Calculated properties

Compound  Symmetry  Case  Theory  Result
GdZnSn  #156  element: H  r²SCAN  calculated Eg after H filling 0.25 eV
Sc₄Ni₃Be₃Si₂  #38  -  GGA-PBE  mean atomic volume 13.6 A^3/atom